Calculated properties

When NdBi2O4Br (P4/mmm, #123) (at 600 K) is calculated with r²SCAN, the median speed (heat carriers along the worst direction) is 1.7 km/s and the median lifetime (heat carriers along the worst direction) is 24 ps. When PdV2Se6 (C2/m, #12) is calculated with r²SCAN+rVV10, the mean Bader basin volume (Pd) is 17.9 Å³, the mean Bader basin volume (V) is 9.3 Å³ and the mean Bader basin volume (Se) is 24.3 Å³. When a tungsten substitutional on tantalum (site 2 of 2) in ZrTa4C5 (I4/mmm, #139) (1 in 20) is calculated with r²SCAN, the lattice constant a is 3.186 Å, the lattice constant c is 22.50 Å, the mean distance from the doped site to its 6 nearest neighbours is 2.249 Å and the change in volume per atom is -0.199 %. We ran r²SCAN on BaPt2Ga2 (P21/c) and found that its formation energy is -0.92 eV per atom. When Hf2Zr3In (Pmc21, #26) is calculated with r²SCAN, the plasma frequency is 2.22 eV, the rms Fermi velocity is 2.11 ×10⁵ m/s, the resistivity times mean free path is 23.1 ×10⁻¹⁶ Ω m², the lowest plasma frequency is 1.97 eV, the highest plasma frequency is 2.64 eV and the resistivity times mean free path along best axis is 16.5 ×10⁻¹⁶ Ω m². We ran r²SCAN on HfZr2ZnO (Cmc21) and found that its volume is 16.7 Å³ per atom. We ran r²SCAN on Y4ScMg (P4/mmm, #123) and found that its shear modulus is 23.8 GPa, its Young's modulus is 60.0 GPa, its Poisson ratio is 0.26, its density is 3.88 g/cm³, its hydrostatic bulk modulus is 42.2 GPa and its universal anisotropy index is 2.4. When YbMgAu (Pnma, #62) is calculated with r²SCAN, the daylight through a 10 nm film is 26 %, the width of hyperbolic range is 0.00 eV and the mean interband ε2 from 800 to 2500 nm is 50. We ran r²SCAN+SOC on indium fluoride (Im-3, #204) and found that its valence spin splitting is 0.00 meV, its valence spin splitting coefficient α is 0.00 eV Å, its conduction spin splitting is 0.00 meV and its conduction spin splitting coefficient α is 0.00 eV Å. We ran r²SCAN on ThScZn2Ga2 (P-3m1, #164) and found that its wavelength (dip in reflectance) is 430 nm and its reflectance (dip in reflectance) is 46 %. When CoSeO3·2H2O (P21/c, #14) is calculated with r²SCAN+U, the bulk over shear modulus is 2.06, the longitudinal sound speed is 4.99 km/s, the transverse sound speed is 2.71 km/s, the mean sound speed is 3.02 km/s, the Debye temperature is 421 K and the minimum lattice thermal conductivity is 1.3 W/(m K). We ran HSE on As_Si substitutional impurity at the NiSi(212)∥Si(001) interface (1.69×10¹⁴ per cm²) (remark: a nearly equal site gives another shift; the contact is strongly strained; the reference site may not be converged; an idealized interface; the same calculation in r2SCAN failed its lab check) and found that its segregation energy (from the interior of Si) is -0.78 eV, its segregation energy (from the interior of NiSi) is -0.83 eV and its partition energy (inside NiSi less inside Si) is 0.05 eV. We ran r²SCAN on TaRuAs (F-43m, #216) (remark: without LO-TO splitting) and found that its highest zone-center phonon is 244 cm⁻¹. When SrYPt4Si4 (P4mm, #99) is calculated with r²SCAN, the nearest neighbours (Pt–Si) is 2.38 Å, the nearest neighbours (Y–Si) is 3.17 Å and the nearest neighbours (Sr–Si) is 3.25 Å. We ran r²SCAN on YNi3CuAl (P2/m) and found that its interband ε2 (0.5 eV) is 91, its interband ε2 (0.75 eV) is 58, its interband ε2 (1 eV) is 37, its interband ε2 (1.25 eV) is 26, its interband ε2 (1.5 eV) is 21 and its interband ε2 (2 eV) is 16. We ran SevenNet-0 (machine-learned potential) on CaMn2Bi2 (I4/mmm) (at 0.5 GPa) and found that its lowest optical phonon at the zone centre (negative if imaginary) is 39.21 cm⁻¹.